Simulation summary

Bi2MgSnO6 in P21/c / r²SCAN shifted to the HSE06 gap / refractive index at long wavelengths: 2.31 / electronic permittivity: 5.34 / refractive index at 589 nm: 2.40 / birefringence at long wavelengths: 0.049 / birefringence at 589 nm: 0.054 / Abbe number: 20
trigonal MgZnSe2 in P3m1 / r²SCAN shifted to the HSE06 gap / refractive index at long wavelengths: 2.46 / electronic permittivity: 6.05 / refractive index at 589 nm: 2.64 / birefringence at long wavelengths: 0.048 / birefringence at 589 nm: 0.058 / onset of direct absorption at 1 per μm: 2.38 eV